hexagonal Ba₅Mn₃O₁₂Cl in P6₃/m, no. 176
functional: r2SCAN+U
VBM offset between the two spin channels: 0.03 eV
opposite-spin conduction band edge above the CBM: 0.05 eV

SnO2 in Pbcn
functional: TASK
theoretical TASK lowest direct band gap minus fundamental band gap: 0.00 eV

gamma′-Pt₃Al, tin substitutional on aluminum (Sn_Al), sublattice concentration 1/8
functional: mBEEF
D(E) averaged from about 0.4 eV below to about 0.4 eV above E_F: 0.531 states/eV per atom

wurtzite BN, uniaxial strain ∥ [112̄0]: +2.4%
functional: DFT (LDA)
theoretical bandgap energy: 4.95 eV
experiment: unstrained BN (phase not stated): band gap = 6.0 eV

monoclinic BiGeTe₃ in C2/m, no. 12
functional: r2SCAN with spin–orbit coupling
remark: The undoped crystal's own electrons and holes change the coefficient by 10 μV/K or more up to 10²⁰ per cm³ at 300 K, up to 10²¹ at 600 K and up to 10²¹ at 900 K, and the second set's often at heavier doping and lower temperature too. Those values, of which some even have their sign reversed, hang on the overlap, and on giving electrons and holes the same relaxation time. r2SCAN can close a real gap. HSE06 gives these bands no gap
undoped Seebeck coefficient along the third-best conducting direction at 300 K: 55 uV/K

Fm-3m Al(111) on P-1 Mg2V2O7(001), fit 2
functional: r2SCAN+rVV10
smallest cross-interface atomic separation: 1.86 angstrom
potential step due to the interface dipole: -0.285 eV

TiSb₂(110) [I4/mcm] covered by MnAl(201) [P4/mmm]
functional: r2SCAN+rVV10
work of separation per unit area: 2.40 J m⁻²
smallest cross-interface atomic separation: 2.47 angstrom
contact potential difference Φ(MnAl) − Φ(TiSb₂): -0.491 eV

InPTe4 in P-42c
functional: r2SCAN+rVV10
Te 5s orbital occupancy per atom: 1.8
VBM-referenced center of mass of the occupied Te 5s partial DOS: -10.40 eV
Te 5p orbital occupancy per atom: 4.2
VBM-referenced center of mass of the occupied Te 5p partial DOS: -2.05 eV

sillimanite (Al₂SiO₅)
functional: DFT (r2SCAN)
C44: 76.9 GPa
C55: 85.7 GPa
C66: 119 GPa

trigonal Ba₃YbNb₂O₉ in P3̄m1, no. 164
functional: DFT (r2SCAN)
shortest Nb–O bond length: 1.94 angstrom
shortest Yb–O bond length: 2.24 angstrom
shortest Ba–O bond length: 2.92 angstrom

monoclinic Rb₂PaI₄Cl₂ in C2/m, no. 12
functional: r2SCAN+rVV10
shortest Pa–Cl bond length: 2.60 angstrom
shortest Pa–I bond length: 3.05 angstrom
shortest Rb–Cl bond length: 3.36 angstrom

RaSrSeTe in R3m
functional: DFT-PBEsol
remark: without LO-TO splitting
maximum zone-center phonon frequency (no LO-TO splitting): 134 cm-1

Mn2MoAl in P4/mmm
functional: DFT (r2SCAN)
average Bader volume of Mn: 13.9 Å3
average Bader volume of Mo: 17.3 Å3
average Bader volume of Al: 13.2 Å3

orthorhombic Ag₂MgI₄ in Cmmm, no. 65
functional: DFT (r2SCAN)
VRH shear modulus G: 9.95 GPa
aggregate Young's modulus Y (VRH): 26.60 GPa
Poisson's ratio (Voigt–Reuss–Hill average): 0.337
polycrystalline longitudinal sound velocity: 2.712 km/s
polycrystalline shear wave velocity: 1.346 km/s

C8H8CuN6O4 in P21/c, C 1s core level, reference: graphite, in space group 194
functional: DFT (r2SCAN)
binding energy relative to the valence band maximum: 286.15 eV
core-level shift: 1.75 eV
ΔBE (initial-state contribution): 0.68 eV
final-state contribution to the core-level shift: 1.07 eV

rhombohedral K₄CdAs₂ in R3̄m, no. 166
functional: HSE06 with spin–orbit coupling
S_undoped(900 K): -637 uV/K

tetragonal RuRh₂In₄ in I4/mmm, no. 139
functional: DFT (r2SCAN)
G: 64.8 GPa
modulus of elasticity in tension: 169 GPa
Poisson coefficient: 0.31
volumetric mass density: 9.88 g cm⁻³
bulk modulus (K): 145 GPa
A_U: 0.47

tetragonal Sc₂MnInC in P4/mmm, no. 123
functional: DFT (r2SCAN)
mean atomic volume: 16.9 A^3/atom

CdI2-type MgI₂ in P3̄m1, no. 164
functional: r2SCAN shifted to the HSE06 gap with spin–orbit coupling
refractive index in the long-wavelength limit: 2.07
electronic part of the relative permittivity (ε_el): 4.27
n at 589 nm: 2.14
long-wavelength birefringence: 0.037
double refraction for 589 nm light: 0.043
Abbe's number: 22

tetragonal LaNb₂Ru₂ in I4/mmm, no. 139
functional: DFT (r2SCAN)
formation enthalpy: -0.24 eV/atom

tetragonal LaPtAlSi₂ (100) in I4mm, no. 107, d_slab = 10.9 Å
functional: HISS
theoretical bandgap energy: 0.00 eV

orthorhombic TiOBr in Pmmn, no. 59
functional: HSE06+D3
formation enthalpy: -2.38 eV/atom

FeNi in Pmma
functional: r2SCAN with spin–orbit coupling
magnetic anisotropy energy (MAE): 0.044 meV per magnetic atom
anisotropy field: 0.84 T
magnetic hardness parameter: 0.47
BH_max limit: 683 kJ/m³
spin part of the magnetisation: 1.86 T
experiment: FeNi (fcc, Fm-3m): saturation magnetisation = 1.6 T

trigonal SrCoOsO₆ in P312, no. 149
functional: r2SCAN+U
effective mass of electrons: 7.60 m_e

orthorhombic RhZn₂ in Cmcm, no. 63
functional: DFT (r2SCAN)
imaginary dielectric function ε_2 (interband only) at 0.5 eV: 25
imaginary dielectric function ε_2 (interband only) at 0.75 eV: 23
imaginary dielectric function ε_2 (interband only) at 1 eV: 27
imaginary dielectric function ε_2 (interband only) at 1.25 eV: 26
imaginary dielectric function ε_2 (interband only) at 1.5 eV: 28
imaginary dielectric function ε_2 (interband only) at 2 eV: 18

rhombohedral Sr₂Au₃Si in R3̄m, no. 166
functional: optB88-vdW
mean atomic volume: 22.5 A^3/atom

PuRhHg in Cmcm
functional: DFT (r2SCAN)
mean Bader charge on plutonium atoms: 1.32 e
mean Bader charge on rhodium atoms: -0.95 e
mean Bader charge on mercury atoms: -0.37 e

rhombohedral InAlP₂ in R3m, no. 160, (112̄0)-plane biaxial strain: +1%
functional: GFN1-xTB (tight binding)
ΔE vs. the undeformed cell: 1.778 meV atom⁻¹
direction-averaged in-plane stress σ_ip (positive for tension): 1.220 GPa

CeAuSb2 in P4/nmm
functional: r2SCAN+rVV10
Ce 5d orbital occupancy per atom: 2.3
mean energy of the filled cerium 5d states measured from the Fermi level: -2.92 eV
Ce 4f orbital occupancy per atom: 1.2
mean energy of the filled cerium 4f states measured from the Fermi level: -0.47 eV
Au 5d orbital occupancy per atom: 9.7
mean energy of the filled gold 5d states measured from the Fermi level: -4.87 eV

Sc4ZrAg3 in P4/mmm
functional: DFT (r2SCAN)
magnetization M: 0.00 Bohr magnetons per atom

monoclinic CoSb₂ in P2₁/c, no. 14
functional: DFT (r2SCAN)
density of states at the Fermi level with spin-orbit coupling: 0.10 per eV per atom

ferroelectric orthorhombic ZrO₂
functional: hybrid DFT (HSE06)
theoretical bandgap energy: 5.50 eV
experiment: ZrO2 (phase not stated): band gap = 5.8 eV (gate oxide)